First-principles data

Within HSE06, TlBaS₆I (P6̄m2) is found to have a unit-cell volume of 302.6 Å³ and a number of atoms in the cell of 9.
Sn₄CdSeTe₄ (I4mm) was studied in PET-MAD-S 1.6 (machine-learned potential), where its unit-cell volume equals 614.9 Å³ and its number of atoms in the cell equals 20.
Within r2SCAN, CoFeAs (P6̄2m) is found to have a unit-cell volume of 112.1 Å³, a number of atoms in the cell of 9 and a volume per atom of 12.46 Å³.
Within vdW-DF-cx, BN (Fmm2) is found to have a unit-cell volume of 69.81 Å³ and a number of formula units Z of 4.